crystal  space group  functional  perceptual lightness L*  CIELAB a* (+ red, − green)  CIELAB yellow-blue coordinate b*  chroma C*
Ni₁₂SiB₅  Immm  r2SCAN meta-GGA  81  -1  4  4